DFT results

crystal  space group  functional  result
Se  #221  PBE+D3(BJ)  unit cell volume 21.69 Å³; number of atoms in the cell 1
Ge2O7Y2  #12  GGA-PBEsol  unit cell volume 308.1 Å³; number of formula units Z 2
Cs2PdHg2Cl8  C2/m  HSE06 hybrid DFT  unit cell volume (26 atoms) 857.6 Å³
AlB  P-6m2  r2SCAN meta-GGA  conventional cell volume (80 atoms) 841.6 Å³
ordered In0.5Al0.5Te  #122  HSE06+D3  unit cell volume (16 atoms) 518.1 Å³
CaO6Os2  #162  r2SCAN meta-GGA  unit-cell volume (Z = 1) 115.9 Å³
Mo9Ti2V  #71  GGA-PBEsol  volume of the unit cell 361.0 Å³; number of formula units Z 2
Nowotny–Juza LiPZn  -  r2SCAN meta-GGA  unit cell volume 185.8 Å³; number of atoms in the cell 12; volume per atom 15.48 Å³